First-principles data

Q: What does derived from AMSET without the carriers' screening of phonons (r²SCAN's bands fitted to HSE06's, with spin-orbit coupling), and from the phonons' Boltzmann equation (r²SCAN+rVV10) give for Ga4GeAs2Se (I-42m)?
A: The peak figure of merit with holes at 600 K for the lattice scaled from 300 K is 0.231.

Q: What does derived from AMSET without the carriers' screening of phonons (r²SCAN's bands fitted to HSE06's, with spin-orbit coupling), and from the phonons' Boltzmann equation (r²SCAN) give for stannite Cu2ZnSiTe4 (I-42m) (temperature: 300)?
A: The peak figure of merit with holes at 600 K for the lattice scaled from 300 K is 0.37.